TaS3 (tantalum trisulfide) (space group P21/m) by r²SCAN with spin–orbit coupling (remark: The undoped crystal's own electrons and holes change the coefficient by 10 μV/K or more up to 10¹⁹ per cm³ at 300 K, up to 10²⁰ at 600 K and up to 10²⁰ at 900 K, and the second set's often at heavier doping and lower temperature too. Those values, of which some even have their sign reversed, hang on the gap, and on giving electrons and holes the same relaxation time. r2SCAN usually makes a gap too narrow. HSE06 gives these bands a gap of 0.49 eV) -> undoped conductivity over relaxation time (best conducting, 300 K) 0.20 ×10¹⁸ per Ω m s, undoped conductivity over relaxation time (best conducting, 600 K) 2.4 ×10¹⁸ per Ω m s, undoped conductivity over relaxation time (best conducting, 900 K) 6.5 ×10¹⁸ per Ω m s, undoped conductivity over relaxation time (second, 300 K) 0.15 ×10¹⁸ per Ω m s, undoped conductivity over relaxation time (second, 600 K) 1.6 ×10¹⁸ per Ω m s, undoped conductivity over relaxation time (second, 900 K) 3.9 ×10¹⁸ per Ω m s
AgAuTeSe3 (space group P21/m) by HSE06 with spin–orbit coupling -> undoped conductivity over relaxation time (third, 300 K) 0.0038 ×10¹⁸ per Ω m s, undoped conductivity over relaxation time (third, 600 K) 0.17 ×10¹⁸ per Ω m s, undoped conductivity over relaxation time (third, 900 K) 0.80 ×10¹⁸ per Ω m s
BiMgO3 (space group Pnma) by HSE06 with spin–orbit coupling -> undoped conductivity over relaxation time (300 K) 40 ×10¹⁸ per Ω m s, undoped conductivity over relaxation time (600 K) 56 ×10¹⁸ per Ω m s, undoped conductivity over relaxation time (900 K) 66 ×10¹⁸ per Ω m s
Sc2Te3 (scandium(III) telluride) (space group Fddd) by r²SCAN with spin–orbit coupling (remark: The undoped crystal's own electrons and holes change the coefficient by 10 μV/K or more up to 10¹⁹ per cm³ at 300 K, up to 10²⁰ at 600 K and up to 10²⁰ at 900 K, and the second set's often at heavier doping and lower temperature too. Those values, of which some even have their sign reversed, hang on the overlap, and on giving electrons and holes the same relaxation time. r2SCAN can close a real gap. HSE06 gives these bands a gap of 0.26 eV) -> undoped conductivity over relaxation time (a, 300 K) 2.6 ×10¹⁸ per Ω m s, undoped conductivity over relaxation time (a, 600 K) 5.8 ×10¹⁸ per Ω m s, undoped conductivity over relaxation time (a, 900 K) 9.7 ×10¹⁸ per Ω m s, undoped conductivity over relaxation time (b, 300 K) 2.5 ×10¹⁸ per Ω m s, undoped conductivity over relaxation time (b, 600 K) 5.6 ×10¹⁸ per Ω m s, undoped conductivity over relaxation time (b, 900 K) 9.3 ×10¹⁸ per Ω m s